Simulation summary

formula & space group & case & functional & result \\
\hline
V$_4$O$_9$ & Pnma & - & r²SCAN+U & states at the Fermi level per eV per atom of its element (V 3d) 0.25; states at the Fermi level per eV per atom of its element (O 2p) 0.031 \\
Al3P2As & I-4m2 & +1% biaxial strain in the (001) plane & DD-RSH-CAM & theoretical smallest direct gap 2.675 eV \\
Ca$_2$N$_2$F & C2/c & 300 K & r²SCAN & cubic forces at classical thermal displacements percent of harmonic 19; four phonon percent of heat carrying phonons scattering 8; tunnelling percent of conductivity 3 \\
Ta2TiSi3C6 & P3m1 & - & GGA-PBEsol & lowest optical phonon at the zone centre (negative if imaginary) 45.95 cm⁻¹ \\
cubic VN(100) on top of cubic SrO(100) & - & - & r²SCAN+rVV10 & shortest distance across 1.81 Å; interface dipole 1.77 eV \\
NH4F·NH3 & Pca21 & - & r²SCAN+rVV10 & gap slope with pressure 55.4 meV/GPa; theoretical gap slope with log volume -1.30 eV; theoretical least direct gap slope with log volume -1.30 eV; hydrostatic bulk modulus 23.4 GPa \\
NaLa2SbO6 & R-3 & - & r²SCAN shifted to the HSE06 gap & refractive index at 589 nm (across c) 1.99; refractive index at 589 nm (along c) 1.94 \\
P3121 GaPO4(10-10) on C2/c Ta2O5(100) & - & - & r²SCAN+rVV10 with HSE06 band edges & valence offset (film less substrate) -1.52 eV; conduction offset (film less substrate) 0.509 eV \\
NiMgLa$_2$O$_6$ & R$\bar{3}$ & - & r²SCAN+U & field gradient Vzz (O) 9.87 ×10²¹ V/m²; field gradient's asymmetry (O) 0.09; quadrupole coupling size (O) 6.11 MHz; highest NQR line (O) 1.83 MHz \\
Ga$_4$Pt$_2$Sc$_3$ & C2/m & - & r²SCAN & shear modulus 65.3 GPa; Young's modulus 166 GPa; Poisson ratio 0.27; density 8.61 g/cm³; hydrostatic bulk modulus 120 GPa; universal anisotropy index 0.31 \\
NbNiSn & F-43m & at 4.5 GPa & MACE-MPA-0 (machine-learned potential) & lowest optical phonon at the zone centre (negative if imaginary) 207.2 cm⁻¹ \\
PH$_4$Br (phosphonium bromide) & P4/nmm & - & diffusion Monte Carlo on cohesion (with LDA's fixed nodes, against r²SCAN+rVV10) & correction by diffusion Monte Carlo to the cohesive energy -0.02 eV per atom \\
CaF2-type NiSi$_2$(111) on top of trigonal CaZn$_2$As$_2$(0001) & - & - & r²SCAN+rVV10 & shortest distance across 2.38 Å; interface dipole 0.03 eV \\
MoTiCu$_6$Se$_8$ & P$\bar{4}$2m & 600 K & r²SCAN & cubic forces at classical thermal displacements percent of harmonic 28; four phonon percent of heat carrying phonons scattering 16; tunnelling percent of conductivity 5 \\
CaLaON & R3m & - & r²SCAN shifted to the HSE06 gap & onset of direct absorption at 1 per μm 2.91 eV; theoretical onset above band gap 0.01 eV; onset of direct absorption at 10 per μm 3.39 eV; direct absorption at 589 nm 0.00 per μm; efficiency of an ideal solar cell 0.5 μm thick by direct absorption 5.6 % \\
BiMoN3 & Ama2 & - & GW (G0W0@r²SCAN) & onset of strong absorption (10 per μm) 1.900 eV; reflectance at 589 nm 36.73 %; refractive index at 589 nm 3.865; extinction coefficient at 589 nm 0.876; refractive index at 193 nm 2.151; extinction coefficient at 193 nm 1.917 \\
tetragonal Cu$_2$HgSiTe$_4$(001) on a cubic Si(100) substrate & - & - & r²SCAN+rVV10 with HSE06 band edges & valence offset (film less substrate) 0.0327 eV; conduction offset (film less substrate) -0.389 eV \\
IrCrLaO$_6$ & P$\bar{3}$1c & - & HSE & theoretical least direct gap 1.51 eV \\
NiAu$_2$Cr & I$\bar{4}$m2 & under uniaxial strain of -1.2% in the [110] direction & GGA-PBEsol & theoretical band gap 0.00 eV \\
Cu$_4$BaSbP$_2$ & P4/mmm & - & r²SCAN & elastic constant (C11) 144 GPa; elastic constant (C12) 20.7 GPa; elastic constant (C13) 57.6 GPa; elastic constant (C33) 103 GPa; elastic constant (C44) 36.4 GPa; elastic constant (C66) 20.3 GPa \\
Co2Ni3Pt3 & Pmmm & - & r²SCAN & nearest neighbours (Ni–Pt) 2.55 Å; nearest neighbours (Co–Ni) 2.56 Å \\
Ir$_6$Y$_2$B & Fm$\bar{3}$m & - & r²SCAN & plasma frequency 5.56 eV; rms Fermi velocity 6.79 ×10⁵ m/s; resistivity times mean free path 11.0 ×10⁻¹⁶ Ω m² \\
SrPtAs & I41md & - & r²SCAN & formation energy -1.16 eV per atom \\
Cu$_3$Ni$_9$Ta$_4$ & Pmm2 & - & r²SCAN & interband ε2 (0.5 eV) 31; interband ε2 (0.75 eV) 29; interband ε2 (1 eV) 27; interband ε2 (1.25 eV) 28; interband ε2 (1.5 eV) 29; interband ε2 (2 eV) 25 \\